DFT results

Compound, Space group, Case, Functional, Remark, Result
h-BN, -, substitutional Fe impurity at the B site, DD-RSH-CAM, -, zero-phonon line (ZPL) for hole capture at q = -1 4.53 eV; relaxation energy for hole capture in charge state -1 0.53 eV; average phonon energy for hole capture in charge state -1 124 meV; lower-bound estimate of the Huang–Rhys parameter S for hole trapping in charge state -1 4.3; classical barrier ΔE_b for non-radiative hole capture in the -1 charge state 7.57 eV; vertical emission energy for radiative hole capture by the -1 state 4.00 eV
MgSn2O5, "Cmcm, #63", substitutional Li impurity at the Mg site, r2SCAN with HSE06 band edges, further charges may be stable, ZPL energy for electron capture by the 0 charge state 1.99 eV; Franck-Condon shift d_FC for capture of an electron by a center of charge 0 1.31 eV; average vibrational quantum for electron capture by a centre of charge 0 58 meV; lower bound on the electron–phonon coupling strength (Huang–Rhys S) for electron capture at defect charge 0 22.5; classical electron capture barrier for charge state 0 0.09 eV